First-principles data

- Ag2CdSiSe2S2 [C2], N_S center, in the growth environment that most promotes this defect: r2SCAN with HSE06 band edges formation energy E_f of the defect with charge +1 for a Fermi level at the top of the valence band 3.54 eV, formation energy E_f of the defect with charge 0 for a Fermi level at the top of the valence band 2.85 eV, formation energy E_f of the defect with charge -1 for a Fermi level at the top of the valence band 3.53 eV
- gamma-BiB3O6, Ge_B center, Wyckoff 4e, fractional coordinates (0.32, 0.66, 0.79), defect formation energy minimized over allowed chemical potentials: r2SCAN with HSE06 band edges formation energy E_f of the defect with charge 0 for a Fermi level at the top of the valence band 3.15 eV, formation energy E_f of the defect with charge -1 for a Fermi level at the top of the valence band 6.29 eV